First-principles data

SiO2 in Fd-3m
functional: non-SCC DFTB (tight binding)
unit-cell volume: 389.2 Å³
number of atoms in the cell: 24

Ag2Cu3 in R-3m
functional: GGA-PBEsol
unit-cell volume (hexagonal axes): 205.1 Å³
number of atoms in the cell: 15
volume per atom: 13.67 Å³